Calculated properties

* Y$_3$Co$_2$In$_3$ (C2/m): r2SCAN electronic DOS at the Fermi energy 0.48 per eV per atom
* VGe (Cmcm): r2SCAN electronic DOS at the Fermi energy 0.42 per eV per atom
* K$_6$TcP$_4$ (P6$_3$mc): r2SCAN+rVV10 electronic DOS at the Fermi energy 0.46 per eV per atom
* Sr$_2$IrIn$_6$ (P$\bar{3}$m1): r2SCAN electronic DOS at the Fermi energy 0.43 per eV per atom
* Ti$_4$FeN$_2$ (Cmcm): r2SCAN electronic DOS at the Fermi energy 0.45 per eV per atom
* BaSrIrCu (R3m): r2SCAN+rVV10 electronic DOS at the Fermi energy 0.39 per eV per atom
* Zr$_4$WC$_5$ (R$\bar{3}$m): r2SCAN electronic DOS at the Fermi energy 0.24 per eV per atom
* ScAgSn (P$\bar{6}$2m): r2SCAN electronic DOS at the Fermi energy 0.18 per eV per atom
* Ni$_2$GaAl (P4/mmm): r2SCAN electronic DOS at the Fermi energy 0.40 per eV per atom
* Cr$_2$MnFeAl$_2$ (P4mm): r2SCAN electronic DOS at the Fermi energy 0.44 per eV per atom
* Co$_4$Ni$_8$Pt (C2/m): r2SCAN electronic DOS at the Fermi energy 0.97 per eV per atom
* Co$_3$Ir$_5$ (C2/c): r2SCAN electronic DOS at the Fermi energy 0.89 per eV per atom
* CaPtIn$_3$ (Pnma): r2SCAN electronic DOS at the Fermi energy 0.26 per eV per atom
* Ca3Rh6Ge5 (Pmmn): r2SCAN electronic DOS at the Fermi energy 0.33 per eV per atom
* Sr2Ir3Ge (R-3m): r2SCAN electronic DOS at the Fermi energy 0.53 per eV per atom
* AuCu3-type YSn$_3$ (Pm$\bar{3}$m): r2SCAN electronic DOS at the Fermi energy 0.60 per eV per atom
* Sr2ZnNbO6 (P21/c): r2SCAN electronic DOS at the Fermi energy 0.29 per eV per atom
* Y$_2$FeAl$_8$ (P4/mmm): r2SCAN electronic DOS at the Fermi energy 0.29 per eV per atom
* AcPaPt$_2$Ge$_2$ (P$\bar{3}$m1): r2SCAN electronic DOS at the Fermi energy 0.13 per eV per atom
* SrCa$_5$Ga$_6$ (Cmmm): r2SCAN electronic DOS at the Fermi energy 0.42 per eV per atom
* Sr$_5$Au$_2$In (I4/mcm): r2SCAN electronic DOS at the Fermi energy 0.62 per eV per atom
* Cu$_3$MnTe$_2$S$_2$ (Cmm2): r2SCAN electronic DOS at the Fermi energy 0.37 per eV per atom
* Sr$_2$MgPd$_4$In$_3$ (P$\bar{4}$m2): r2SCAN electronic DOS at the Fermi energy 0.47 per eV per atom
* ZrInAl (I4$_1$/amd): r2SCAN electronic DOS at the Fermi energy 0.26 per eV per atom